DFT results

According to HSE06, LiNb₃O₈ in #189 has a volume of the unit cell (Z = 1) of 131.0 Å³. At the PET-OMat-S (machine-learned potential) level, tetragonal Mo₂B shows a volume of the unit cell of 146.7 Å³ and a number of formula units Z of 4. At the PBEsol level, Sc₃Te₂S₂ in #12 shows a volume of the unit cell of 317.5 Å³ and a number of formula units Z of 2. At the r2SCAN level, YNi₂B₂ in #15 shows a volume of the unit cell (20 atoms) of 240.2 Å³. At the HSE06 level, CoMnF4 in Cmmm shows a volume of the unit cell (Z = 2) of 150.5 Å³. At the SevenNet-0 (machine-learned potential) level, SrCaZnGa in #216 shows a volume of the unit cell of 436.9 Å³ and a number of atoms in the cell of 16. According to PET-OMat-S (machine-learned potential), CsPbCl₃ in #38 has a volume of the unit cell (20 atoms) of 734.6 Å³. At the r2SCAN level, ZnGe2I6 in P-3m1 shows a volume of the unit cell (9 atoms) of 326.7 Å³. According to r2SCAN, Pd₄B in #15 has a volume of the unit cell of 272.0 Å³ and a number of atoms in the cell of 20. According to HSE06, FeGaPb in #216 (remark: not the ground state) has a volume of the unit cell (12 atoms) of 252.1 Å³ and a volume per atom of 21.01 Å³. According to PET-OMat-S (machine-learned potential), VAg₃ in #221 has a volume of the unit cell of 70.44 Å³ and a number of atoms in the cell of 4. At the optB86b-vdW level, ZrNbGe2Sb2 in P4mm shows a volume of the unit cell (6 atoms) of 121.4 Å³. According to rVV10, C6H12P2O8 in P-1 has a volume of the unit cell of 294.7 Å³, a number of atoms in the cell of 28 and a volume per atom of 10.52 Å³. According to SCAN+rVV10, K4SiGeAs4 in I222 has a volume of the unit cell of 592.6 Å³ and a number of formula units Z of 2. At the SOGGA level, Mg₁₅Rh₃Cu₂Hg in #12 shows a volume of the unit cell (Z = 2) of 800.9 Å³. At the r²SCAN+U+rVV10 level, TlCuHgCl5 in C2/c shows a volume of the unit cell of 847.4 Å³ and a number of atoms in the cell of 32. According to r²SCAN+rVV10, UBi₂ in #129 has a volume of the unit cell (Z = 2) of 182.1 Å³ and a volume per atom of 30.35 Å³. According to r2SCAN, CaMn₂GeN₄ in #7 has a volume of the unit cell of 724.5 Å³ and a number of formula units Z of 8. At the r2SCAN level, SrMg₂P₂ in #139 shows a volume of the unit cell of 226.3 Å³ and a number of atoms in the cell of 10. According to r²SCAN+rVV10, Ti4C3 in C2/m has a volume of the unit cell of 160.4 Å³, a number of formula units Z of 2 and a volume per atom of 11.46 Å³. According to PBEsol, K₂PdAgF₆ in #225 has a volume of the unit cell (40 atoms) of 630.4 Å³ and a volume per atom of 15.76 Å³. According to r2SCAN, YZr₃ in #25 has a volume of the unit cell (Z = 1) of 101.4 Å³. At the r²SCAN+D4 level, AgNO3·H2O in C2 shows a volume of the unit cell (32 atoms) of 346.6 Å³. According to SevenNet-0 (machine-learned potential), Co2Sn3 in P-4c2 (remark: doubtful: it relaxed to a cell whose proportions differ from the given one's by over 8%) has a volume of the unit cell (20 atoms) of 363.3 Å³.